Q: What does hybrid DFT (HSE06) give for SnCdBeSiP4 [I-4] (remark: doubtful: it includes the strain energy of another functional's geometry)?
A: The energy of mixing from BeCdSn2P4 and BeCdSi2P4 in the I-4 structure is 31.34 meV/atom.